Calculated properties

| Formula | Space group | Theory | Result |
|---|---|---|---|
| rhombohedral Ti6Se7S2 | R-3, rhombohedral | DFT-r2SCAN | density 4.85 g/cm³; energy above competing phases 67 meV/atom; cohesive energy 4.81 eV/atom |
| orthorhombic CsCu2Cl3 | Cmcm, orthorhombic | r2SCAN+rVV10 | density 4.11 g/cm³ |